formula	space group	method	Sommerfeld constant [mJ/(mol K²)]
Ni9BiSb2O3	No. 164	PBEsol+DMFT	59.95